Computed values

monoclinic Cs5KTi2O7 (P21, monoclinic) / r²SCAN / volume of the unit cell 698.7 Å³ / number of atoms in the cell 30
B1 HfN / PET-OMAD-S (machine-learned potential) / cell volume V 90.95 Å³ / number of atoms in the cell 8
orthorhombic CaCd (Pnma, orthorhombic) / GGA-PBEsol / volume of the conventional unit cell 228.8 Å³ / number of atoms in the cell 8
NbWCo (Imma) / r²SCAN / unit-cell volume (Z = 4) 181.9 Å³
monoclinic In2Ge2O7 / GAM / unit cell volume 298.2 Å³ / number of atoms in the cell 22 / volume per atom 13.56 Å³
orthorhombic Nb2AsP (Imm2, orthorhombic) / BEEF-vdW / volume of the conventional unit cell 134.9 Å³ / number of formula units Z 2
orthorhombic RbLi2Bi (Pmmn, orthorhombic) / r2SCAN+rVV10 / volume of the unit cell 244.7 Å³ / number of formula units Z 2
monoclinic Au2CdSiS3Te (Cm, monoclinic) / HSE / cell volume V (16 atoms) 391.6 Å³